Computed values

With LDA, we obtain for anti-ReO3-type Na3N a volume of the conventional unit cell of 98.40 Å³ and a number of atoms in the cell of 4.